Calculated properties

Formula	Space group	Case	Functional	Interstitial formation energy at mid-gap (elemental reference) [eV]
β-As₂Te₃	#166	Mn interstitial defect (Mnᵢ)	the study of a defect (r2SCAN+rVV10, against HSE06's band edges)	-0.36